DFT results

Mg6Zr2C (space group R-3m, no. 166) by DFT-r2SCAN -> E_f -0.24 eV atom⁻¹